DFT results

Pd4Te (P-421c) by r2SCAN -> ρλ along the worst axis 33.3 ×10⁻¹⁶ Ω m²
tetragonal AgAlSe2(101)/tetragonal AgInS2(101) stack by r2SCAN+rVV10 (remark: not checked against measurements) -> VBM of AgAlSe2 relative to AgInS2 0.01 eV, CBM of AgAlSe2 relative to AgInS2 0.99 eV
rhombohedral CsIF6 (cesium hexafluoroiodate(V)) (R-3), (10-10)-plane biaxial strain: +2%, cell clamped out of plane by r2SCAN -> average distance from each atom to its closest neighbor 2.138 Å, smallest first-neighbour distance of fluorine 1.998 Å, longest F bond length in the first coordination shell 2.000 Å
orthorhombic CaHfF6 (Cmme) by r2SCAN -> effective hole mass parallel to a 2.2 m0, hole effective mass along [001] 3.7 m0, hole effective mass along [010] 6.5 m0
HfSb2 (P4/nmm) by r2SCAN -> ε″ (interband, 0.5 eV) 20, ε″ (interband, 0.75 eV) 14, ε″ (interband, 1 eV) 14, ε″ (interband, 1.25 eV) 14, ε″ (interband, 1.5 eV) 20, ε″ (interband, 2 eV) 29
orthorhombic Sr4Ag3Al (Pmm2) by r2SCAN -> EFG V_zz (Al) 1.59 ×10²¹ V/m², EFG asymmetry parameter η at the Al site 0.60, abs(C_Q) for Al 5.65 MHz, position of the highest-frequency peak in the aluminum NQR spectrum 1.60 MHz
tetragonal CuNiS2 (P-4m2) by r2SCAN -> EFG V_zz (Cu) -0.90 ×10²¹ V/m², EFG asymmetry parameter η at the Cu site 0.00, abs(C_Q) for Cu 4.76 MHz, position of the highest-frequency peak in the copper NQR spectrum 2.38 MHz, EFG V_zz (Ni) -0.52 ×10²¹ V/m², EFG asymmetry parameter η at the Ni site 0.21
In4PAs2Sb (I-42m), (100) surface, 9.2 Å film by PBEsol -> surface energy 0.9 J/m2
spinel CaY2S4 by HSE06 -> theoretical smallest valence-to-conduction band separation at the same k-point 3.51 eV, theoretical band gap with SOC 3.48 eV
monoclinic Ca2MnBr6 (C2/m) by PBEsol+DMFT -> long-time d-shell moment in the paramagnet (maximum over sites) 4.879 μB, largest instantaneous d-electron local moment 4.891 μB
barite-type lead sulphate by MACE-MPA-0 (a learned potential that was trained on PBE), at its own relaxed structure and not DFT's -> ΔH_f -1.4 eV atom⁻¹; vs experiment: formation enthalpy = -219.9 kcal/mol (BaSO4 type, 298 K)
trigonal CaMg2Bi2(0001)/hexagonal CdS(0001)A interface by r2SCAN+rVV10 -> W_sep 0.86 J/m2, minimum atom–atom distance between film and substrate 2.41 Å